Compound	Symmetry	Functional	Result
TlAgO2	R-3m, #166	r²SCAN+rVV10	volume of the unit cell (hexagonal axes, 12 atoms) 192.4 Å³; volume per atom 16.03 Å³
Ti3GeO8	C222, #21	GGA-PBEsol	volume of the unit cell (24 atoms) 268.6 Å³
ZrIrSn	P-62m	GGA-PBEsol	volume of the unit cell 169.8 Å³; number of atoms in the cell 9; volume per atom 18.87 Å³
BaBeSi2Te6	P1	HSEsol	volume of the unit cell 307.3 Å³; number of formula units Z 1